DFT results

[r2SCAN+rVV10] Cs2LiAcCl6 [Fm-3m]: distance to the convex hull = 44 meV per atom, atomisation energy per atom = 4.01 eV per atom, crystal density = 3.79 g/cm^3, formation energy per atom including spin-orbit coupling = -2.523 eV per atom
[HISS+SOC] InSn3Bi (010) [#11], 8.0 Å film (remark: doubtful: it includes the strain energy of another functional's geometry): specific surface energy = 0.29 J/m²
[r2SCAN+rVV10 shifted to the HSE06 gap] RbNdMnTe3 [#63]: refractive index n along [100] at λ = 589 nm = 3.08, index of refraction along b at a wavelength of 589 nm = 2.64, index of refraction for c-polarized light (589 nm) = 3.10
[r2SCAN+SOC] CsNa3Li12Ge4O16 [#87], hole transport: 900 K Seebeck coefficient when doped to 1e+18 carriers per cubic centimeter = 808 μV/K, 900 K Seebeck coefficient when doped to 1e+19 carriers per cubic centimeter = 610 μV/K, 900 K Seebeck coefficient when doped to 1e+20 carriers per cubic centimeter = 412 μV/K, 900 K Seebeck coefficient when doped to 1e+21 carriers per cubic centimeter = 216 μV/K
[r2SCAN+rVV10] Rb3TlNp3S8 [#166]: volume per atom = 29.6 A^3/atom
[DFT-r2SCAN] Ca2ZnF6 [#14]: average electron effective mass = 0.59 m_e
[optB86b-vdW] ThPa2Te9 [Pbcn]: sliding energy barrier = 0.38 meV/Å², sliding energy barrier (higher value if there are two interlayer gaps) = 0.38 meV/Å²
[DFT-HSE06] Zn2Ta2O7 [C2/c]: calculated minimum direct band gap = 5.55 eV, calculated electronic band gap Eg with SOC included = 5.43 eV, calculated minimum direct band gap with spin-orbit coupling = 5.54 eV